Calculated properties

r²SCAN shifted to the HSE06 gap run on Nd2Ti3O8Cl2 (space group Pbcn) finished: refractive index at long wavelengths = 2.07, electronic permittivity = 4.30, refractive index at 589 nm = 2.12, birefringence at long wavelengths = 0.030, birefringence at 589 nm = 0.037, Abbe number = 30
r²SCAN shifted to the HSE06 gap run on strontium tin oxide Sr2Sn3O8 (space group C2/m, #12) finished: refractive index at long wavelengths = 1.82, electronic permittivity = 3.30, refractive index at 589 nm = 1.84, birefringence at long wavelengths = 0.042, birefringence at 589 nm = 0.045, Abbe number = 39
r²SCAN+rVV10 shifted to the HSE06 gap run on C7H8N4S (space group P21) finished: refractive index at long wavelengths = 1.87, electronic permittivity = 3.48, refractive index at 589 nm = 1.94, birefringence at long wavelengths = 0.335, birefringence at 589 nm = 0.405, Abbe number = 14
r²SCAN+U shifted to the HSE06 gap run on C2Fe2LiNa5O14P2 (space group Pm, #6) finished: refractive index at long wavelengths = 1.60, electronic permittivity = 2.57, refractive index at 589 nm = 1.62, birefringence at long wavelengths = 0.078, birefringence at 589 nm = 0.083, Abbe number = 55
r²SCAN+rVV10 shifted to the HSE06 gap run on arsenic(III) sulfide (As2S3) (space group C2/m, #12) finished: refractive index at long wavelengths = 3.48, electronic permittivity = 12.1, refractive index at 589 nm = 4.39, birefringence at long wavelengths = 0.623, birefringence at 589 nm = 1.894, onset of direct absorption at 1 per μm = 1.62 eV; vs experiment: As2S3 (P21/c): electronic permittivity 7.5; As2S3 (amorphous): refractive index 2.4 (infrared); As2S3 (orpiment, P21/c): size of the birefringence 0.62 (at 589 nm)
r²SCAN shifted to the HSE06 gap with spin–orbit coupling run on K2CaCdBi2 intermetallic (space group Ibam, #72) finished: refractive index at long wavelengths = 3.20, electronic permittivity = 10.2, refractive index at 589 nm = 3.18, birefringence at long wavelengths = 0.340, birefringence at 589 nm = 0.058, onset of direct absorption at 1 per μm = 0.76 eV
r²SCAN+rVV10 shifted to the HSE06 gap run on GaPo2Rb (space group I4/mcm, #140) finished: refractive index at long wavelengths = 2.86, electronic permittivity = 8.21, refractive index at 589 nm = 3.70, birefringence at long wavelengths = 0.349, birefringence at 589 nm = 0.369, onset of direct absorption at 1 per μm = 1.98 eV
r²SCAN shifted to the HSE06 gap run on Rb3AmV2O8 (space group P-3m1) finished: refractive index at long wavelengths = 1.82, electronic permittivity = 3.31, refractive index at 589 nm = 1.86, birefringence at long wavelengths = 0.005, birefringence at 589 nm = 0.011, Abbe number = 22
r²SCAN+rVV10 shifted to the HSE06 gap run on cesium sulfide Cs5S3 (space group I4/m, #87) finished: refractive index at long wavelengths = 1.95, electronic permittivity = 3.82, refractive index at 589 nm = 2.03, birefringence at long wavelengths = 0.042, birefringence at 589 nm = 0.047, onset of direct absorption at 1 per μm = 2.99 eV
r²SCAN shifted to the HSE06 gap run on yttrium tungsten nitride YWN3 (space group Pmc21, #26) finished: refractive index at long wavelengths = 2.80, electronic permittivity = 7.84, refractive index at 589 nm = 2.99, birefringence at long wavelengths = 0.232, birefringence at 589 nm = 0.275, onset of direct absorption at 1 per μm = 3.01 eV
r²SCAN+rVV10 shifted to the HSE06 gap run on BaSrAsI (space group R3m) finished: refractive index at long wavelengths = 2.37, electronic permittivity = 5.62, refractive index at 589 nm = 2.81, birefringence at long wavelengths = 0.010, birefringence at 589 nm = 0.118, onset of direct absorption at 1 per μm = 2.05 eV
r²SCAN+U+rVV10 shifted to the HSE06 gap run on thallium iron chloride Tl3FeCl5 (space group I422, #97) finished: refractive index at long wavelengths = 2.05, electronic permittivity = 4.19, refractive index at 589 nm = 2.12, birefringence at long wavelengths = 0.038, birefringence at 589 nm = 0.046, Abbe number = 20